DFT results

## GaBN2 [Aem2, orthorhombic], at 2 GPa
r2SCAN+rVV10 results
lattice constant a: 5.814 Å
lattice constant b: 5.890 Å
lattice constant c: 4.775 Å
density: 4.409 g/cm³
mean distance to the nearest neighbour: 1.550 Å
shortest distance from B to its first shell of neighbours: 1.454 Å